DFT results

Task: estimate the r2SCAN meta-GGA result for BaAg in Pnma.
Answer: average net Bader charge per Ba atom 1.09 e and average net Bader charge per Ag atom -1.09 e

Task: estimate the r2SCAN meta-GGA result for Pu2Ir3Zn in R-3m.
Answer: average net Bader charge per Pu atom 1.30 e, average net Bader charge per Ir atom -0.96 e and average net Bader charge per Zn atom 0.29 e

Q: What does r2SCAN+U give for MnSiO3 in Pbcn?
A: The average net Bader charge per Mn atom is 1.57 e, the average net Bader charge per Si atom is 3.33 e and the average net Bader charge per O atom is -1.63 e.

Task: estimate the r2SCAN meta-GGA result for BaCu10P4 in C2/m.
Answer: average net Bader charge per Ba atom 1.29 e, average net Bader charge per Cu atom 0.19 e and average net Bader charge per P atom -0.81 e

Task: estimate the r2SCAN+U result for Li3Co3MnO8 in C2/m.
Answer: average net Bader charge per Li atom 0.91 e, average net Bader charge per Co atom 1.47 e, average net Bader charge per Mn atom 1.99 e and average net Bader charge per O atom -1.14 e

Task: estimate the r2SCAN meta-GGA result for ScMg14In in P4/mmm.
Answer: average net Bader charge per In atom -2.16 e

Q: What does r2SCAN meta-GGA give for Li4Ho3YS8 in R-3m?
A: The average net Bader charge per Li atom is 0.91 e, the average net Bader charge per Ho atom is 1.95 e, the average net Bader charge per Y atom is 2.02 e and the average net Bader charge per S atom is -1.44 e.

Task: estimate the r2SCAN meta-GGA result for Am2PN4 in Pnma.
Answer: average net Bader charge per Am atom 1.94 e, average net Bader charge per P atom 3.57 e and average net Bader charge per N atom -1.86 e

Q: What does r2SCAN meta-GGA give for Fe5Ni4 in I4/mmm?
A: The average net Bader charge per Fe atom is 0.23 e and the average net Bader charge per Ni atom is -0.28 e.

Task: estimate the r2SCAN+rVV10 result for SrSnSe2 in P21/c.
Answer: average net Bader charge per Sr atom 1.52 e, average net Bader charge per Sn atom 0.83 e and average net Bader charge per Se atom -1.18 e

Task: estimate the r2SCAN+rVV10 result for BaSr2MgI8 in P2/m.
Answer: average net Bader charge per Ba atom 1.52 e, average net Bader charge per Sr atom 1.55 e, average net Bader charge per Mg atom 1.69 e and average net Bader charge per I atom -0.79 e

Task: estimate the r2SCAN+rVV10 result for La3MnSe6 in Cmc21.
Answer: average net Bader charge per La atom 1.86 e, average net Bader charge per Mn atom 1.12 e and average net Bader charge per Se atom -1.12 e

Q: What does r2SCAN meta-GGA give for Li5Au2Tl in I4/mmm?
A: The average net Bader charge per Li atom is 0.86 e, the average net Bader charge per Au atom is -1.25 e and the average net Bader charge per Tl atom is -1.77 e.

Q: What does r2SCAN+rVV10 give for Ba4BiS2 in Cmcm?
A: The average net Bader charge per Ba atom is 1.26 e, the average net Bader charge per Bi atom is -1.85 e and the average net Bader charge per S atom is -1.50 e.

Task: estimate the r2SCAN meta-GGA result for Cu2Au2Zn7 in C2/m.
Answer: average net Bader charge per Cu atom -0.19 e, average net Bader charge per Au atom -0.77 e and average net Bader charge per Zn atom 0.28 e

Task: estimate the r2SCAN meta-GGA result for Hf2Ti4Sn3N3 in C2/c.
Answer: average net Bader charge per Hf atom 1.63 e, average net Bader charge per Ti atom 1.40 e, average net Bader charge per Sn atom -0.97 e and average net Bader charge per N atom -1.98 e

Task: estimate the r2SCAN meta-GGA result for ZrRuSb in F-43m.
Answer: average net Bader charge per Zr atom 1.58 e, average net Bader charge per Ru atom -1.24 e and average net Bader charge per Sb atom -0.34 e

Task: estimate the r2SCAN meta-GGA result for Ca3NiCu2Al6 in R-3m.
Answer: average net Bader charge per Ca atom 1.30 e, average net Bader charge per Ni atom -1.45 e, average net Bader charge per Cu atom -1.62 e and average net Bader charge per Al atom 0.13 e

Q: What does r2SCAN meta-GGA give for AuSc4Se2S in P2/m?
A: The average net Bader charge per Au atom is -2.00 e, the average net Bader charge per Sc atom is 1.64 e, the average net Bader charge per Se atom is -1.48 e and the average net Bader charge per S atom is -1.59 e.

Task: estimate the r2SCAN meta-GGA result for Mg4Ag2Al in R-3m.
Answer: average net Bader charge per Mg atom 1.47 e, average net Bader charge per Ag atom -2.43 e and average net Bader charge per Al atom -1.04 e

Task: estimate the r2SCAN meta-GGA result for Ca3CuGa3Sn2 in P-62m.
Answer: average net Bader charge per Ca atom 1.34 e, average net Bader charge per Cu atom -0.60 e, average net Bader charge per Ga atom -0.33 e and average net Bader charge per Sn atom -1.22 e

Task: estimate the r2SCAN meta-GGA result for Mn3Pt in Pmmn.
Answer: average net Bader charge per Mn atom 0.56 e and average net Bader charge per Pt atom -1.67 e

Task: estimate the r2SCAN+rVV10 result for Pu3SeI7 in P3m1.
Answer: average net Bader charge per Pu atom 1.74 e, average net Bader charge per Se atom -1.08 e and average net Bader charge per I atom -0.59 e

Task: estimate the r2SCAN meta-GGA result for YPdPt4Al2 in I4/mmm.
Answer: average net Bader charge per Y atom 1.80 e, average net Bader charge per Pd atom -0.41 e, average net Bader charge per Pt atom -1.47 e and average net Bader charge per Al atom 2.24 e